r2SCAN with HSE06 band edges run on film of crystalline Pt3Ta on ZrO2 (remark: a learned potential made the glass; doubtful) finished: hole injection barrier = 3.322 eV
r²SCAN run on Be3WMo2N6 (Cm) finished: shear modulus = 154 GPa, Young's modulus E = 383 GPa
r2SCAN+rVV10 run on CuIn0.75Al0.25Te2 (#122), disordered solid solution finished: mean nearest-neighbor In–Te bond distance = 2.81 Å, mean nearest-neighbor Al–Te bond distance = 2.65 Å
r2SCAN + spin-orbit coupling run on ZnO (P63mc), electrons finished: Seebeck coefficient at 900 K and a carrier concentration of 1e+18 cm⁻³ = -431 uV/K, Seebeck coefficient at 900 K and a carrier concentration of 1e+19 cm⁻³ = -240 uV/K, Seebeck coefficient at 900 K and a carrier concentration of 1e+20 cm⁻³ = -90 uV/K
r²SCAN run on Zn2BeO3 (#44) finished: highest LO frequency of the IR-active modes = 883 cm⁻¹
r²SCAN run on YMg2Al9 (#166) finished: bare plasma frequency ωpl = 5.93 eV, square root of the mean-square Fermi velocity = 7.60 ×10⁵ m/s, ρ·λ = 11.5 ×10⁻¹⁶ Ω m², smallest principal plasma frequency = 5.83 eV, maximum plasma energy ħω_p = 6.15 eV, ρ0λ along the best axis = 10.7 ×10⁻¹⁶ Ω m²
r2SCAN+rVV10 run on Rb2Mg3Br8 (#12) finished: number of 4p electrons per rubidium atom in filled states = 6.0, occupied Rb 4p band center relative to the valence band maximum = -9.18 eV, number of 4p electrons per bromine atom in filled states = 5.7, occupied Br 4p band center relative to the valence band maximum = -1.31 eV
r²SCAN run on α-sodium metavanadate (#15), T = 300 K finished: 50% thermal conductivity accumulation frequency at 100 nm grain size = 116 cm⁻¹, 90% thermal conductivity accumulation frequency at 100 nm grain size = 796 cm⁻¹